DFT results

HSE06 run on orthorhombic Zn₂SnPbAs₂Sb₂ (Ama2, #40) (remark: doubtful: it includes the strain energy of another functional's geometry) finished: total energy with respect to the C2-ordered phase = 11.44 meV/atom